trigonal Sb₄TeSe₃Br₄ in P3m1, no. 156; MACE-MPA-0+D3(BJ) (machine-learned potential); B0: 21 GPa
orthorhombic VCr₂Ga in Ama2, no. 40, 600 K; r2SCAN (remark: metallic, and in good metals electrons carry most of the heat; the lattice part leaves out scattering by electrons, so may be too high); lattice contribution to the thermal conductivity parallel to a: 9.2 W/m-K; κL along b: 7.8 W/m-K; lattice thermal conductivity along the c axis: 7.8 W/m-K